First-principles data

Q: What does r²SCAN give for FeCoB (space group Ima2, orthorhombic)?
A: The density is 7.86 g/cm³, the energy above competing phases is 22 meV/atom, the cohesive energy is 5.43 eV/atom and the states at Fermi level is 0.48 per eV per atom.

Q: What does PBEsol give for SiGe3O8 (space group Immm, orthorhombic)?
A: The shear modulus (Hill average) is 146.9 GPa, the Young's modulus (Hill average) is 367.2 GPa, the highest zone-centre vibration of the computed cell is 847.4 cm⁻¹, the energy of mixing from GeO2 and SiO2 in the P42/mnm structure is 16.41 meV/atom, the Poisson's ratio (Hill average) is 0.250 and the longitudinal speed of sound in a polycrystal is 8.764 km/s.